DFT results

When Ta on Hf's site next to interstitial H in monoclinic HfO2 [P21/c] is calculated with DFT-r2SCAN, the metastable transition level above valence band (+2/+1) is 3.64 eV and the metastable transition level above valence band (+1/0) is 2.08 eV.
We ran HSE06+SOC on electrons in the conduction band of Zn<sub>7</sub>P<sub>10</sub> [Fdd2] and found that its Seebeck coefficient at 300 K (doping 1e+18 per cm³) is -487 μV/K, its Seebeck coefficient at 300 K (doping 1e+19 per cm³) is -296 μV/K and its Seebeck coefficient at 300 K (doping 1e+20 per cm³) is -137 μV/K.
We ran DFT-r2SCAN on Cs<sub>2</sub>AgF<sub>4</sub> [Cmce] and found that its energy above hull is 0.0 meV/atom, its cohesive energy is 3.43 eV/atom and its density is 5.02 g/cm³.
When BaBiF<sub>7</sub> [Pa-3] is calculated with DFT-r2SCAN, the elastic constant (C11) is 68.5 GPa, the elastic constant (C12) is 41.8 GPa and the elastic constant (C44) is 31.6 GPa.
When HfVCo [Imma] is calculated with DFT-r2SCAN, the nearest neighbours (V–V) is 2.43 Å, the nearest neighbours (V–Co) is 2.49 Å and the nearest neighbours (Hf–Co) is 2.88 Å.
We ran MACE-MPA-0 (machine-learned potential) on Nb<sub>2</sub>CoSi<sub>2</sub> [Immm] and found that its lowest optical phonon at the zone centre (negative if imaginary) is 116.5 cm⁻¹.
We ran DFT-r2SCAN on GdAl3C3 [P63/mmc] (remark: metallic, and in good metals electrons carry most of the heat) and found that its bulk over shear modulus is 1.16, its longitudinal sound speed is 8.29 km/s, its transverse sound speed is 5.24 km/s, its mean sound speed is 5.77 km/s, its Debye temperature is 737 K and its minimum lattice thermal conductivity is 1.9 W/(m K).
When IrSbTe [P2<sub>1</sub>3] is calculated with HSE06+SOC, the undoped Seebeck coefficient (600 K) is 534 μV/K and the undoped Seebeck coefficient (900 K) is 330 μV/K.